hexagonal Ba2 O1 Sb2 Zn2 (P6_3/mmc, no. 194), at 300 K | r2SCAN+rVV10 | median MFP of heat-carrying phonons 22 nm | median heat-carrier speed 1.9 km s⁻¹ | τ_median of heat-conducting phonons 12 ps